Computed values

Sr$_{6}$SbP$_{3}$ [P2$_{1}$/m, No. 11] by HSE06+SOC → 900 K intrinsic carrier concentration 3.5e+16 cm^-3
Ag$_{3}$AsO$_{4}$ [R3c, No. 161] by HSE06+SOC → 900 K intrinsic carrier concentration 2.9e+16 cm^-3
Zr$_{2}$Al$_{4}$C$_{5}$ [R$\bar{3}$m, No. 166] by HSE06+SOC → 300 K intrinsic carrier concentration 7.1e+20 cm^-3, 600 K intrinsic carrier concentration 7.6e+20 cm^-3, 900 K intrinsic carrier concentration 8.4e+20 cm^-3
Sn$_{2}$Te$_{5}$ [C2/m, No. 12] by HSE06+SOC → 300 K intrinsic carrier concentration 5.8e+15 cm^-3, 600 K intrinsic carrier concentration 4.1e+17 cm^-3, 900 K intrinsic carrier concentration 3e+18 cm^-3
rhombohedral Bi$_{2}$Se$_{3}$ by HSE06+SOC → 300 K intrinsic carrier concentration 1.4e+17 cm^-3, 600 K intrinsic carrier concentration 1.9e+18 cm^-3, 900 K intrinsic carrier concentration 8.3e+18 cm^-3
Ag$_{2}$GeS$_{3}$ [Imm2, No. 44] by HSE06+SOC → 600 K intrinsic carrier concentration 1.5e+16 cm^-3, 900 K intrinsic carrier concentration 4.2e+17 cm^-3
Ag$_{2}$CdGeTe$_{2}$Se$_{2}$ [C2, No. 5] by HSE06+SOC → 600 K intrinsic carrier concentration 1.7e+16 cm^-3, 900 K intrinsic carrier concentration 3.4e+17 cm^-3
SrLa4ON4 [I4/m] by HSE06+SOC → 900 K intrinsic carrier concentration 6.6e+16 cm^-3
Ag$_{2}$HgSnSe$_{2}$S$_{2}$ [Fmm2, No. 42] by HSE06+SOC → 300 K intrinsic carrier concentration 3.6e+13 cm^-3, 600 K intrinsic carrier concentration 4.2e+16 cm^-3, 900 K intrinsic carrier concentration 6.4e+17 cm^-3
HgGa$_{4}$As$_{4}$S [R3m, No. 160] by HSE06+SOC → 600 K intrinsic carrier concentration 3.2e+14 cm^-3, 900 K intrinsic carrier concentration 1.9e+16 cm^-3
Ag$_{8}$Te$_{3}$Se [P1, No. 1] by HSE06+SOC → 300 K intrinsic carrier concentration 2.1e+14 cm^-3, 600 K intrinsic carrier concentration 1.4e+17 cm^-3, 900 K intrinsic carrier concentration 1.6e+18 cm^-3
eta-TiNi$_{3}$ by r2SCAN+SOC (remark: The undoped crystal's own electrons and holes change the coefficient by 10 μV/K or more up to 10²¹ per cm³ at 300 K, up to 10²¹ at 600 K and up to 10²¹ at 900 K, and the second set's often at heavier doping and lower temperature too. Those values, of which some even have their sign reversed, hang on the overlap, and on giving electrons and holes the same relaxation time) → 300 K intrinsic carrier concentration 9.4e+20 cm^-3, 600 K intrinsic carrier concentration 1e+21 cm^-3, 900 K intrinsic carrier concentration 1.2e+21 cm^-3